DFT results

| Crystal | Space group | Functional | Result |
|---|---|---|---|
| Zn5IrLa2 | Cmcm, orthorhombic | r2SCAN | hull distance 54 meV per atom; cohesive energy 3.23 eV per atom; DOS at the Fermi level 0.60 per eV per atom; Sommerfeld parameter γ from the bare DOS at EF 11.20 mJ/(mol K²); density 8.28 g/cm3; SOC-corrected formation energy -0.431 eV per atom |
| In3SbTe2 | Immm, orthorhombic | r²SCAN+rVV10 | hull distance 43 meV per atom; cohesive energy 2.94 eV per atom; DOS at the Fermi level 0.27 per eV per atom; Sommerfeld parameter γ from the bare DOS at EF 3.84 mJ/(mol K²); density 6.92 g/cm3; SOC-corrected formation energy -0.313 eV per atom |
| YSe | P63/mmc, hexagonal | r2SCAN | hull distance 0.0 meV per atom; cohesive energy 5.33 eV per atom; DOS at the Fermi level 0.29 per eV per atom; Sommerfeld parameter γ from the bare DOS at EF 1.38 mJ/(mol K²); density 5.78 g/cm3 |
| Mn8O13F3 | P1 | r²SCAN+U | hull distance 60 meV per atom; DOS at the Fermi level 0.05 per eV per atom; Sommerfeld parameter γ from the bare DOS at EF 2.9 mJ/(mol K²); density 4.98 g/cm3 |
| Ga3IrHf4 | Pmm2, orthorhombic | r2SCAN | hull distance 32 meV per atom; cohesive energy 5.82 eV per atom; DOS at the Fermi level 0.47 per eV per atom; Sommerfeld parameter γ from the bare DOS at EF 8.96 mJ/(mol K²); density 12.52 g/cm3; SOC-corrected formation energy -0.688 eV per atom |
| InZnPtBa | R3m, rhombohedral | r2SCAN | hull distance 56 meV per atom; cohesive energy 3.55 eV per atom; DOS at the Fermi level 0.38 per eV per atom; Sommerfeld parameter γ from the bare DOS at EF 3.56 mJ/(mol K²); density 7.98 g/cm3; SOC-corrected formation energy -0.634 eV per atom |
| Pd6Mn2B | P4/mmm, tetragonal | r2SCAN | hull distance 66 meV per atom; cohesive energy 4.52 eV per atom; DOS at the Fermi level 0.20 per eV per atom; Sommerfeld parameter γ from the bare DOS at EF 4.23 mJ/(mol K²); density 9.69 g/cm3 |
| MnCoTe | F-43m, cubic | r2SCAN | hull distance 257 meV per atom; cohesive energy 3.56 eV per atom; DOS at the Fermi level 0.41 per eV per atom; Sommerfeld parameter γ from the bare DOS at EF 2.94 mJ/(mol K²); density 8.03 g/cm3; SOC-corrected formation energy -0.138 eV per atom |
| PuUMn2O8 | Cmmm, orthorhombic | r²SCAN+U | hull distance 82 meV per atom; DOS at the Fermi level 0.19 per eV per atom; Sommerfeld parameter γ from the bare DOS at EF 5.4 mJ/(mol K²); density 7.89 g/cm3; N(EF) with SOC 0.16 per eV per atom |
| Os2Eu2Si2B | C2/m, monoclinic | r2SCAN | hull distance 0.0 meV per atom; cohesive energy 5.79 eV per atom; DOS at the Fermi level 0.93 per eV per atom; Sommerfeld parameter γ from the bare DOS at EF 15.33 mJ/(mol K²); density 9.51 g/cm3; SOC-corrected formation energy -0.629 eV per atom |
| AuPdBa2 | P21/m, monoclinic | r2SCAN | hull distance 0.0 meV per atom; cohesive energy 3.59 eV per atom; DOS at the Fermi level 0.61 per eV per atom; Sommerfeld parameter γ from the bare DOS at EF 5.76 mJ/(mol K²); density 7.43 g/cm3; SOC-corrected formation energy -0.687 eV per atom |
| Ir2TaHf | P4/mmm, tetragonal | r2SCAN | hull distance 90 meV per atom; cohesive energy 7.90 eV per atom; DOS at the Fermi level 0.68 per eV per atom; Sommerfeld parameter γ from the bare DOS at EF 6.36 mJ/(mol K²); density 18.68 g/cm3; SOC-corrected formation energy -0.768 eV per atom |
| Rh2Mg3P2 | Pbcm, orthorhombic | r2SCAN | hull distance 20 meV per atom; cohesive energy 4.03 eV per atom; DOS at the Fermi level 0.29 per eV per atom; Sommerfeld parameter γ from the bare DOS at EF 4.76 mJ/(mol K²); density 4.97 g/cm3 |
| BiGa | C2/m, monoclinic | r²SCAN+rVV10 | hull distance 122 meV per atom; cohesive energy 2.67 eV per atom; DOS at the Fermi level 0.40 per eV per atom; Sommerfeld parameter γ from the bare DOS at EF 1.86 mJ/(mol K²); density 8.78 g/cm3; SOC-corrected formation energy 0.129 eV per atom |
| Zn6Au12Mg | R-3, rhombohedral | r2SCAN | hull distance 23 meV per atom; cohesive energy 2.94 eV per atom; DOS at the Fermi level 0.28 per eV per atom; Sommerfeld parameter γ from the bare DOS at EF 12.3 mJ/(mol K²); density 14.8 g/cm3; SOC-corrected formation energy -0.230 eV per atom |
| Pt2NiMg | P4/mmm, tetragonal | r2SCAN | hull distance 72 meV per atom; cohesive energy 4.90 eV per atom; DOS at the Fermi level 0.51 per eV per atom; Sommerfeld parameter γ from the bare DOS at EF 4.80 mJ/(mol K²); density 13.98 g/cm3; SOC-corrected formation energy -0.443 eV per atom |